compound  symmetry  method  number of electrons in occupied 3d states per Cu atom  E$_F$-referenced center of mass of the occupied Cu 3d partial DOS [eV]  number of electrons in occupied 5d states per Au atom  E$_F$-referenced center of mass of the occupied Au 5d partial DOS [eV]  number of electrons in occupied 4s states per Ga atom  E$_F$-referenced center of mass of the occupied Ga 4s partial DOS [eV]
GaAuCu$_2$  P4/mmm  r2SCAN  9.8  -3.13  9.6  -5.54  1.4  -7.11